First-principles data

At the DFT-PBEsol level, the (110) surface of MgCuP in F-43m (4.1 Å film) shows a surface electron affinity of 3.11 eV.